B2K2S5 (Aea2, orthorhombic) was studied in HSE06 hybrid DFT, where its theoretical minimum direct band gap equals 3.77 eV, its ρ equals 1.43 g/cm3 and its decomposition energy (negative if stable) equals 6 meV per atom.
Within HSE06 hybrid DFT, AgAuF3 (P2_1/c, monoclinic) is found to have a theoretical minimum direct band gap of 2.22 eV, a theoretical energy gap including spin-orbit interaction of 2.06 eV and a theoretical Eg^dir (with SOC) of 2.20 eV.
K2O6SnTl2 (C2/m, monoclinic) was studied in HSE06 hybrid DFT, where its theoretical minimum direct band gap equals 2.51 eV, its theoretical energy gap including spin-orbit interaction equals 2.46 eV and its theoretical Eg^dir (with SOC) equals 2.50 eV.
CrO8RuSr4 (Cmmm, orthorhombic) was studied in HSE06 hybrid DFT, where its theoretical minimum direct band gap equals 1.95 eV.
C13H15F3N2OS (P21) was studied in HSE06 hybrid DFT, where its theoretical minimum direct band gap equals 4.98 eV and its theoretical energy gap including spin-orbit interaction equals 4.95 eV.
C14H15N5S2 (P-1) was studied in HSE06 hybrid DFT, where its theoretical minimum direct band gap equals 3.00 eV and its theoretical energy gap including spin-orbit interaction equals 2.95 eV.
Within HSE06 hybrid DFT, Ca2O5RhZn (Cmc2_1, orthorhombic) is found to have a theoretical minimum direct band gap of 1.33 eV.
CuS3SrY (Pnma, orthorhombic) was studied in HSE06 hybrid DFT, where its theoretical minimum direct band gap equals 2.28 eV, its theoretical energy gap including spin-orbit interaction equals 2.28 eV, its ρ equals 4.25 g/cm3 and its decomposition energy (negative if stable) equals -50 meV per atom.
Br6KLaPu (P-31c, trigonal) was studied in HSE06 hybrid DFT, where its theoretical minimum direct band gap equals 1.54 eV.
Within HSE06 hybrid DFT, B2H8Sr (Pbcn, orthorhombic) is found to have a theoretical minimum direct band gap of 7.26 eV and a theoretical energy gap including spin-orbit interaction of 7.11 eV.
Ac2Br8Pb (C2/m, monoclinic) was studied in HSE06 hybrid DFT, where its theoretical minimum direct band gap equals 4.06 eV, its theoretical energy gap including spin-orbit interaction equals 3.44 eV and its theoretical Eg^dir (with SOC) equals 3.48 eV.
RbCuO (I4/mmm) was studied in r2SCAN meta-GGA, where its theoretical minimum direct band gap equals 1.51 eV.